| Crystal | Space group | Case | Method | Remark | Result |
|---|---|---|---|---|---|
| Rb2TeO2F4 | I4/m | -2.25% uniaxial strain along [100] | SCAN | - | volume 18.6 A^3/atom |
| orthorhombic Sc2TiZn3 | #65 | - | PBEsol | - | electronic density of states near the Fermi level (within about 0.2 eV) 1.004 states/eV per atom; electron spin polarization in an energy window around EF -2.23 %; Hill-averaged shear modulus GH 47.58 GPa; Young's modulus (Voigt–Reuss–Hill average) 122.3 GPa; maximum spin magnetic moment on a single atom 0.132 Bohr magnetons; νH 0.286 |
| orthorhombic Co2MgY2 | #71 | under 1.5 GPa | PET-OMat-S (machine-learned potential) | without LO-TO splitting | ω_max(Γ) 273 1/cm |
| tetragonal BiCl12Cs4Sb | #141 | - | r²SCAN+rVV10 | - | single-crystal elastic constant C11 21.1 GPa; single-crystal elastic constant C12 11.0 GPa; single-crystal elastic constant C13 11.0 GPa; single-crystal elastic constant C33 24.0 GPa; single-crystal elastic constant C44 9.5 GPa; single-crystal elastic constant C66 10.0 GPa |
| trigonal MgSe2Te4Zn5 | #156 | - | r²SCAN | - | unit-cell parameter a 4.247 Å; c 21.03 Å; mass per unit volume 5.153 g/cc; average distance from each atom to its closest neighbor 2.572 Å |
| monoclinic Cd2CuInS4 | #8 | - | N12 | - | volume 22.8 A^3/atom |
| rhombohedral Ag2Ca4Zn | #166 | - | r²SCAN | metallic, and in good metals electrons carry most of the heat | bulk modulus divided by modulus of rigidity 2.63; longitudinal sound velocity 3.54 km/s; vt 1.78 km/s; Debye sound velocity vD 1.99 km/s; Debye temperature 195 K; minimal lattice thermal conductivity (k_min) 0.43 W/m-K |
| monoclinic gadolinium oxide | - | neutral O vacancy, 2a site (0, 0, 0), O-rich conditions | r²SCAN | - | defect formation energy (no ionic relaxation) 6.77 eV; ΔM_tot 0.0 Bohr magnetons |
| monoclinic CaCl6Pt | #15 | - | r²SCAN+rVV10 | - | energy offset between the first and second valence bands 0.00 eV |
| tetragonal CdZnTe2(100) [zincblende (110)] grown on rhombohedral TlBiTe2(10-14) | - | - | r²SCAN+rVV10 | - | interfacial work of separation 0.47 J/m2; shortest interatomic distance across the interface 2.91 Å; interface dipole potential 0.49 eV |
| Sr2FeRhO6 | Fm-3m | - | HSE06 | - | calculated Eg (one spin channel) 3.14 eV |
| hexagonal CaCu3Si2 | #191 | - | BEEF-vdW | doubtful: it includes the strain energy of another functional's geometry | formation energy -0.16 eV/atom |
| cubic La2O7Pt2 | #227 | - | an optimally tuned hybrid (PBE-based, with a spin-orbit correction) | - | calculated lowest direct band gap minus fundamental band gap from the optimally tuned hybrid 0.17 eV |
| tetragonal GeHf2 | #140 | (101)-oriented surface, terminated by Hf over Ge | r²SCAN | - | mean in-plane tensile surface stress 2.4 N/m |
| Fm-3m CaO(100) on P63/mmc MoSe2(0001) | - | - | r²SCAN+rVV10 with HSE06 band edges | - | ΔEv (CaO relative to MoSe2) -0.318 eV; ΔEc (CaO relative to MoSe2) 3.59 eV |
| trigonal Al3As4B3Sb2 | #156 | +1.5% biaxial strain in (0001), no Poisson relaxation | PBEsol | doubtful: the k-mesh, or the interpolation on it, may be too coarse | energy relative to the unstrained structure 3.607 meV/atom; average in-plane stress (σxx + σyy)/2 (tensile > 0) 1.982 GPa |
| orthorhombic Sb3TeY4 | #47 | - | r²SCAN+rVV10 | - | single-crystal elastic constant C44 28.2 GPa; single-crystal elastic constant C55 72.3 GPa; single-crystal elastic constant C66 28.3 GPa |
| Ni3InSn5 | C2/m | - | r²SCAN | - | Ni-3d N(EF) per eV per Ni atom 0.24; In-5s N(EF) per eV per In atom 0.059; In-5p N(EF) per eV per In atom 0.19; Sn-5s N(EF) per eV per Sn atom 0.057; Sn-5p N(EF) per eV per Sn atom 0.24 |
| monoclinic Cs3PaPb2Se6 | #12 | - | r²SCAN+rVV10 | - | formation energy -1.33 eV/atom |
| tetragonal BaCo2Sn2 | #139 | - | PBEsol | - | lowest zone-center optical phonon frequency (negative if imaginary) 60.58 1/cm |
| hexagonal NiSc6Te2 | #189 | - | r²SCAN | - | volume 21.7 A^3/atom |
| NaLi2BiI6 | R3 | - | HSE06 | - | calculated Eg 3.48 eV |
| NbB on InGaP2(001) | - | - | r²SCAN | - | areal energy density of the interface 1.17 J/m2 |
| Zr5AuIn2 | P4/mmm | (101) surface | PBEsol | - | γ_surf 1.82 J/m2 |